Calculated properties

compound  space group  functional  remark  net moment [μB/formula unit]
hexagonal Th2Al3Si  P6/mmm, #191  r²SCAN  -  0.00
triclinic Sn2(PO4)(OH)  P1, #1  r2SCAN+rVV10  -  0.00
monoclinic Sr2Sb2O2S3  P2/c, #13  r²SCAN  -  0.00
orthorhombic Ba2Sr2Fe4O11  Cmmm, #65  r2SCAN+U  -  0.00
trigonal PdCo2PtSn2  P3m1, #156  r2SCAN+rVV10  another spin order may be lower  2.93
tetragonal Ni4Ir  I4/m, #87  r²SCAN  -  3.82
tetragonal Nb4Ni14TlSb2  I4/mmm, #139  r²SCAN  -  0.00
hexagonal Ca2CuZnGeAs  P-6m2, #187  r²SCAN  -  0.00
tetragonal CdGa2Se4  I4/m, #87  r2SCAN+rVV10  -  0.00
cubic YZr3Ir2  Fd-3m, #227  r²SCAN  -  0.00
orthorhombic BiInTe  Pnma, #62  HSE06  -  0.00
trigonal SrCoPd  P-3m1, #164  r²SCAN  the magnetic order is undecided  1.9